compound  symmetry  method  remark  result
CoS2  Pnnm  r2SCAN+rVV10  -  net moment 1.00 μB/formula unit
Y3Cd2Ga4Si2  P-3m1  r2SCAN meta-GGA  -  total magnetic moment 0.00 μB/formula unit
SrLa3Te4  No. 221  r2SCAN+rVV10  -  total spin moment 0.00 μB/formula unit
Mg36TcIr17  No. 123  r2SCAN meta-GGA  -  total spin moment per formula unit 0.00 μB
CrPtTe4  No. 10  rev-vdW-DF2  other calculations of this phase find no net moment  net moment per formula unit 2.71 μB
EuZnIn  No. 194  r2SCAN meta-GGA  -  magnetic moment per formula unit 7.12 μB
Ca4SnSeS4  No. 87  r2SCAN meta-GGA  -  total magnetic moment 0.00 μB per formula unit
ScIrSb  No. 62  r2SCAN meta-GGA  -  total magnetic moment 0.00 μB/formula unit
Li3BaCrN3  R-3  r2SCAN meta-GGA  -  total magnetic moment 0.00 μB per formula unit
CrRhPtPd  No. 99  HSE06 hybrid DFT  -  net moment per formula unit 0.00 μB
Ca2TmAgTe4  No. 65  HSEsol  4f moments left out  net moment 0.00 μB/formula unit
TlGeAsO6  No. 150  r2SCAN+rVV10  -  magnetic moment 0.00 μB/formula unit
Ag3MnF7  Cm  r2SCAN+U  -  magnetic moment per formula unit 0.00 μB
Ca2(O2)F2  No. 2  r2SCAN+rVV10  -  magnetic moment 0.00 μB per formula unit
La4ScAg  No. 123  r2SCAN meta-GGA  -  total spin moment per formula unit 0.31 μB
LiFeAs  No. 129  DFT (PBE)  -  magnetic moment per formula unit 0.33 μB